1. amorphous Zn55Sn45 oxide: r²SCAN with HSE06's shift (remark: a learned potential made the glass) n (λ = 633 nm) 2.077